With DFT (PBEsol), we obtain for Na₂Fe₂OSe₂ [I4/mmm] a magnetic moment of 1.08 μB per atom.
With r2SCAN meta-GGA, we obtain for CaNi₅Si₂ [Immm] a resistivity times mean free path along worst axis of 23.3 ×10⁻¹⁶ Ω m².
Calculations on C₁₈H₁₀F₆ [P1̄] with r2SCAN meta-GGA yield a r2SCAN gap without the coupling of 1.45 eV.
Calculations on BeInVF₆ [P1] with r2SCAN+U+rVV10 yield a quadrupole coupling size (In) of 159 MHz, a highest NQR line (In) of 26.2 MHz, a field gradient Vzz (V) of -7.23 ×10²¹ V/m², a field gradient's asymmetry (V) of 0.29, a quadrupole coupling size (V) of 9.09 MHz and a highest NQR line (V) of 1.93 MHz.
With r2SCAN meta-GGA, we obtain for Ta₂₆Ge [Im3̄m] (nonmagnetic calculation) a volume of 18.0 Å³ per atom.
With r2SCAN meta-GGA, we obtain for Zr₃InC [Cmcm] (remark: metallic, and in good metals electrons carry most of the heat) a bulk over shear modulus of 1.54, a longitudinal sound speed of 5.89 km/s, a transverse sound speed of 3.48 km/s, a mean sound speed of 3.85 km/s, a Debye temperature of 429 K and a minimum lattice thermal conductivity of 1.0 W/(m K).
Calculations on electrons in LiAlCl4 [P21/c] with r2SCAN with spin–orbit coupling yield a Seebeck coefficient at 300 K (doping 1e+18 per cm³) of -403 μV/K, a Seebeck coefficient at 300 K (doping 1e+19 per cm³) of -212 μV/K and a Seebeck coefficient at 300 K (doping 1e+20 per cm³) of -69 μV/K.
Calculations on Bi₂S₃ [R3̄m] with HSE06 with spin-orbit coupling yield a calculated band gap of 0.61 eV. Experiment gives Bi2S3 (Pnma) a band gap of 1.3 eV (298 K).